formula, symmetry, case, method, remark, result
Hf3Fe2Ni, P4/mmm, "neutral Ni vacancy, 24-atom cell", DFT-r2SCAN, -, average outward relaxation of the first-neighbor shell around the defect -0.043 Å; maximum atomic displacement in the host lattice 0.063 Å
Hg3Se2Te, Pmm2, "neutral missing selenium atom (site 1 of 3), supercell size: 24 atoms", DFT-r2SCAN, -, average outward relaxation of the first-neighbor shell around the defect -0.167 Å; maximum atomic displacement in the host lattice 0.894 Å
Zn4Pd2Y, P4_2/mnm, "neutral missing palladium atom, supercell size: 28 atoms", DFT-r2SCAN, -, average outward relaxation of the first-neighbor shell around the defect -0.051 Å; maximum atomic displacement in the host lattice 0.163 Å
La3Y2LuO9, P3m1, "neutral Lu-on-Y antisite (site 1 of 2), 30-atom cell", DFT-r2SCAN, -, average outward relaxation of the first-neighbor shell around the defect -0.026 Å; maximum atomic displacement in the host lattice 0.028 Å
MgHfPt14, P4/mmm, "neutral Hf-on-Pt antisite (site 1 of 5), 32-atom cell", DFT-r2SCAN, -, average outward relaxation of the first-neighbor shell around the defect -0.008 Å; maximum atomic displacement in the host lattice 0.015 Å
Al3Ga3P4As2, Pm, "neutral missing aluminum atom (site 3 of 3), supercell size: 24 atoms", DFT-r2SCAN, -, average outward relaxation of the first-neighbor shell around the defect 0.010 Å; maximum atomic displacement in the host lattice 0.082 Å
PtMn3Nb2, R-3m, "neutral platinum antisite on the niobium site, supercell size: 24 atoms", DFT-PBEsol, -, average outward relaxation of the first-neighbor shell around the defect -0.023 Å; maximum atomic displacement in the host lattice 0.189 Å
cubic TiSrO3, Pm-3m, "neutral titanium antisite on the strontium site, supercell size: 40 atoms", DFT-r2SCAN, doubtful: the cell's symmetry or starting geometry may have kept it from a lower structure, average outward relaxation of the first-neighbor shell around the defect -0.035 Å; maximum atomic displacement in the host lattice 0.035 Å
SnSc3O, Pm-3m, "neutral missing scandium atom, supercell size: 35 atoms", DFT-r2SCAN, -, average outward relaxation of the first-neighbor shell around the defect 0.029 Å; maximum atomic displacement in the host lattice 0.199 Å
Cu11NiPt4, Fmmm, "neutral missing copper atom (site 4 of 5), supercell size: 32 atoms", DFT-r2SCAN, -, average outward relaxation of the first-neighbor shell around the defect -0.024 Å; maximum atomic displacement in the host lattice 0.037 Å
ordered GaAs0.75Sb0.25, I-42m, "neutral missing gallium atom, supercell size: 40 atoms", DFT-r2SCAN, -, average outward relaxation of the first-neighbor shell around the defect -0.254 Å; maximum atomic displacement in the host lattice 0.511 Å
VGe2, I4/mmm, "neutral missing vanadium atom, supercell size: 27 atoms", DFT-r2SCAN, -, average outward relaxation of the first-neighbor shell around the defect 0.014 Å; maximum atomic displacement in the host lattice 0.053 Å
Fe2SrBa3O9, P-3m1, "neutral missing iron atom, supercell size: 45 atoms", DFT-r2SCAN, not the ground state; doubtful: the result may have an error that comes from the set-up or the analysis, average outward relaxation of the first-neighbor shell around the defect -0.012 Å
GaCu2La2, C2/m, "neutral gallium antisite on the copper site, supercell size: 35 atoms", DFT-r2SCAN, -, average outward relaxation of the first-neighbor shell around the defect 0.029 Å; maximum atomic displacement in the host lattice 0.098 Å
ScRbTe2, P6_3/mmc, "neutral missing scandium atom, supercell size: 32 atoms", DFT-r2SCAN, -, average outward relaxation of the first-neighbor shell around the defect 0.075 Å; maximum atomic displacement in the host lattice 0.120 Å